When Ce8C3O4N in R-3m, #166 is calculated with r²SCAN, the cell volume V (hexagonal axes) is 805.4 Å³ and the number of atoms in the cell is 48.
We ran r²SCAN on Pd2PtTe4 in C2/m, #12 and found that its unit cell volume is 330.3 Å³ and its number of formula units Z is 2.